compound	symmetry	case	theory	result
Mg₃TeSe₂	Cc	-	HSE06	calculated smallest valence-to-conduction band separation at the same k-point 3.26 eV
Sn₂O(CO₃)	P2₁2₁2₁	-	r²SCAN with spin–orbit coupling	valence-band spin splitting 2 meV; conduction-band spin splitting Δc 33 meV
KScTe₄	P4/nbm	-	PBEsol	formation energy per atom -0.84 eV atom⁻¹
Li3NbO4	C2/m	-	HSE06	calculated lowest direct bandgap 4.103 eV
Mg₅In (100)	Amm2	4.8 Å slab	HSE06	calculated band gap 0.00 eV
Ca₂AgAl₇	P4̄m2	-	r²SCAN	e-ph resistivity at 300 K (I ∥ ab) 10.20 μΩ cm; ρph(300 K) along c 92.48 μΩ cm; e-ph coupling constant 0.219; conduction-electron mean free path at 300 K 16.57 nm
NiAsO₂	R3̄m	-	r²SCAN+U	K0 147 GPa
tungsten diselenide (0001)/cubic cadmium selenide (111)A	-	-	r²SCAN+rVV10 with HSE06 band edges	VBO (WSe₂ − CdSe) 0.215 eV; CBO (WSe₂ − CdSe) 0.241 eV
Y₃Ag₄Ge₄	Immm	-	r²SCAN+rVV10	magnetic moment per atom 0.00 μB per atom
Pt₇Ge	Fm3̄m	-	r²SCAN	ε″ (interband, 0.5 eV) 139; ε″ (interband, 0.75 eV) 111; ε″ (interband, 1 eV) 90; ε″ (interband, 1.25 eV) 48; ε″ (interband, 1.5 eV) 28; ε″ (interband, 2 eV) 24
Gd(OH)Se	P2₁/m	-	r²SCAN	E_above_hull 0.0 meV atom⁻¹; E_coh 5.08 eV atom⁻¹; density 6.05 g/cm³
Zr₃SnO₈ (211)	P4̄3m	terminated by a half layer of O, with O, ZrSnO (out of ZrSnO₂) and 2 Zr beneath, from the bulk band edges	r²SCAN	CBM depth below vacuum 3.34 eV
eta-carbide Mo₃Mn₃C	-	-	r²SCAN	zz component of the Mo electric-field-gradient tensor in its principal axis system -4.28 ×10²¹ V/m²; Mo-site field-gradient asymmetry parameter 0.98; Mo NQCC (absolute value) 2.28 MHz; max. NQR freq. (Mo) 0.604 MHz; zz component of the C electric-field-gradient tensor in its principal axis system 0.15 ×10²¹ V/m²; C-site field-gradient asymmetry parameter 0.00
Y₅GaSe₄	I4/m	spin-orbit: if heavy	r²SCAN	300 K resistivity of 8-nm-wide square nanowires from r2SCAN, corrected for spin-orbit interaction where applicable 40.1 μΩ cm
tetragonal MgF₂	-	O substituting for F (O_F)	HSE06	zero-phonon line for hole capture in charge state -1 5.20 eV; relaxation energy for hole capture in charge state -1 1.80 eV; average vibrational quantum for hole capture by a center of charge -1 63 meV; lower limit on the Huang–Rhys factor for hole capture by a center of charge -1 28.7; classical barrier for nonradiative hole capture in charge state -1 1.61 eV; PL peak position for radiative hole capture by the -1 charge state 3.40 eV
GdYCu2O4	P-3m1	-	r²SCAN	mean atomic spin moment of gadolinium including its induced spin density 7 μ_B
Ba2PbBr3I3	P-62c	-	PBEsol	formation energy per atom -1.79 eV atom⁻¹
SrGa3AlO7	C2/c	random alloy	r²SCAN	average volume per atom 13.9 Å^3/atom
HfZrAs	P6̄2m	-	r²SCAN	400–700 nm absorption cross section per volume of a sphere in water in the small-particle limit 17 μm²/μm³; 700–1350 nm absorption cross section per volume of a sphere in water in the small-particle limit 3.3 μm²/μm³
CaUNbO₆	P3̄1c	-	r²SCAN+U	U spin moment magnitude (with SOC) 0.83 μ_B; total spin magnetization with SOC 0.93 μB per formula unit
NbWIrCu	Pmm2	-	HSE06	calculated band gap 0.00 eV
VOF3	Pna21	-	r²SCAN+rVV10	effective mass of electrons 25.00 m₀
BiFeO₄	I4₁md	-	r²SCAN+U	electron DOS effective mass 0.23 m₀; CB effective density of states at 300 K 2.8e+18 cm^-3; ΔE to next CB (same spin) 1.66 eV; effective hole mass 1.8 m₀; valence band DOS mass 4.0 m₀; VB effective density of states at 300 K 2e+20 cm^-3
SrNH	Pnma	holes	HSE06 with spin–orbit coupling	thermoelectric power at 900 K and a carrier density of 1e+18 cm⁻³ 742 μV K⁻¹; thermoelectric power at 900 K and a carrier density of 1e+19 cm⁻³ 545 μV K⁻¹; thermoelectric power at 900 K and a carrier density of 1e+20 cm⁻³ 351 μV K⁻¹; thermoelectric power at 900 K and a carrier density of 1e+21 cm⁻³ 180 μV K⁻¹
Fe₅B₃	I4/mcm	-	r²SCAN	r2SCAN saturation magnetization μ_0M_s 1.86 T
C₂₈H₂₄N₈O₁₀Zn	P1̄	-	HSE06	calculated smallest valence-to-conduction band separation at the same k-point 2.97 eV; calculated band-gap energy (incl. SOC) 2.94 eV
BaV₁₀O₁₇	C2/c	-	r²SCAN+U	elastic tensor component C11 312 GPa; elastic tensor component C12 107 GPa; elastic tensor component C13 94.8 GPa; elastic tensor component C22 325 GPa; elastic tensor component C23 125 GPa; elastic tensor component C33 299 GPa
Nb3TeI7	P3m1	-	r²SCAN+rVV10	E_above_hull 0.0 meV atom⁻¹; E_coh 3.67 eV atom⁻¹; density 6.07 g/cm³; formation energy with SOC -0.661 eV atom⁻¹
MgPu₂O₈	C2/m	-	r²SCAN	magnetic moment per atom 0.00 μB per atom
Ni₂Pd₄AlSi₅	Pmc2₁	-	r²SCAN	magnetic moment per atom 0.00 μB per atom
GeNb₂O₆	R3	-	r²SCAN shifted to the HSE06 gap	refractive index at 589 nm (E ⊥ c) 2.31; real part of the refractive index for E ∥ c at 589 nm 2.38
C₁₄H₁₄B₂CuN₂O₈S₄	P1̄	-	r²SCAN+rVV10	calculated band gap 0.90 eV